DFT results

formula; symmetry; system; theory; remark; result
RbKUBr6; P-31c; -; HSE06 hybrid DFT; -; calculated band gap 3.18 eV
CFY; C2/m, No. 12; -; r2SCAN meta-GGA; -; "shear modulus 37 GPa; Young's modulus 96 GPa"
Mg2VO3; P-3m1; -; r2SCAN meta-GGA; without scattering by spins; "lattice thermal conductivity along a at 300 K by the Boltzmann equation in r2SCAN 32.24 W/(m K); lattice thermal conductivity along b at 300 K by the Boltzmann equation in r2SCAN 32.24 W/(m K); lattice thermal conductivity along c at 300 K by the Boltzmann equation in r2SCAN 22.33 W/(m K); mean lattice thermal conductivity with one isotope of each element at 300 K by the Boltzmann equation in r2SCAN 31.12 W/(m K); lattice thermal conductivity in its best direction at 300 K by the Boltzmann equation in r2SCAN 32.24 W/(m K)"
MnTa2(P2O7)3; P21/c; -; r2SCAN+U shifted to the HSE06 gap; -; "onset of direct absorption at 1 per μm 2.96 eV; calculated onset above band gap 0.05 eV; onset of direct absorption at 10 per μm 5.46 eV; direct absorption at 589 nm 0.00 per μm; efficiency of an ideal solar cell 0.5 μm thick by direct absorption 4.6 %"
orthorhombic silicon disulfide; -; H in an interstitial position; r2SCAN+rVV10 with HSE06 band edges; -; "transition level above valence band (+1/-1) 2.21 eV; transition level below conduction band (+1/-1) 1.64 eV"
AgIn₃La₃Pt₂; P-62m, No. 189; -; r2SCAN meta-GGA; -; "field gradient Vzz (La) -6.91 ×10²¹ V/m²; field gradient's asymmetry (La) 0.38; quadrupole coupling size (La) 34.4 MHz; highest NQR line (La) 7.27 MHz; field gradient Vzz (Ag) 2.33 ×10²¹ V/m²; field gradient's asymmetry (Ag) 0.00"
La₂Si₂O₇(001) with a NdSF(001) overlayer; -; -; r2SCAN+rVV10; -; "work of separation 0.792 J/m²; shortest distance across 2.28 Å; interface dipole -0.0611 eV"
BaCu3; R-3m; -; r2SCAN meta-GGA; -; volume 21.4 Å³/atom
CdMgSeTe; I2₁2₁2₁, No. 24; -; r2SCAN+rVV10; -; "shear modulus 14.3 GPa; Young's modulus 38.9 GPa; Poisson ratio 0.36; density 4.68 g/cm³; hydrostatic bulk modulus 45.5 GPa; universal anisotropy index 1.1"
CaCu₅Mg₇; Imm2, No. 44; -; r2SCAN meta-GGA; -; "unscreened plasma energy of free electrons 5.16 eV; least unscreened plasma energy over polarisations 5.01 eV; lowest plasmon 11.39 eV; plasmonic quality −ε1/ε2 at 633 nm 2.1; sunlight absorbed by an opaque piece 19 %; daylight through a 10 nm film 38 %"
Ga₂O₄Pb; Ama2, No. 40; -; r2SCAN meta-GGA; signs depend on the cell's orientation; "electrons' part of the Pockels coefficient (r51) -0.06 pm/V; electrons' part of the Pockels coefficient (r33) -1.35 pm/V; electrons' part of the Pockels coefficient (r42) 0.46 pm/V; electrons' part of the Pockels coefficient (r13) -0.06 pm/V; electrons' part of the Pockels coefficient (r23) 0.48 pm/V"
NbC (niobium(IV) carbide); P6₃/mmc, No. 194; (10-10) slab, 0.5 Nb (out of NbC) termination above C (out of NbC), Nb (out of NbC), Nb₀.₅C (out of NbC) and NbC; r2SCAN meta-GGA; -; outer atoms move out from slab middle (Nb) -0.31 Å
SnInSeS; R3m; -; DFT (PBEsol); -; bulk modulus 51 GPa
AgSnSrZn₂; Imm2, No. 44; -; r2SCAN meta-GGA; -; formation energy -0.32 eV/atom
Pb3S2Se; C2/c; -; DFT-LDA; doubtful: the gap is so narrow that the bands may be inverted; hole mass (harmonic mean over directions) 0.095 m_e
AgP₂ (silver diphosphide); P2₁/c, No. 14; -; DFT (PBEsol); without LO-TO splitting; highest zone-center phonon 468 cm-1